First-principles data

Crystal; Symmetry; Method; Volume of the unit cell (Z = 1) [Å³]
SbAsP2; No. 1; DFT-LDA; 85.06